Simulation summary

crystal  symmetry  functional  result
Cs4AuAgAs2  C2/m  r2SCAN  unit cell volume 588.7 Å³; number of atoms in the cell 16; volume per atom 36.80 Å³
Nb$_{3}$Ta$_{2}$As$_{5}$  C2/m  r2SCAN  unit cell volume 376.4 Å³; number of formula units Z 2
GaInZn  P4/nmm  PET-OMAD-S (machine-learned potential)  unit cell volume 115.9 Å³; number of formula units Z 2
AlKGeO$_{4}$  Cc  PBE  unit cell volume 441.8 Å³; number of formula units Z 4
Ti$_{2}$ScN$_{2}$  Immm  PBEsol  unit cell volume (Z = 2) 120.8 Å³
NbCo$_{2}$Fe$_{3}$O$_{8}$  C2  PBE+U  unit cell volume 326.5 Å³; number of formula units Z 2
Na$_{3}$H$_{2}$I  Immm  MACE-MPA-0 (machine-learned potential)  unit cell volume (12 atoms) 246.6 Å³; volume per atom 20.55 Å³
ScTaC2  R-3m  r2SCAN  unit cell volume (hexagonal axes) 140.4 Å³; number of formula units Z 3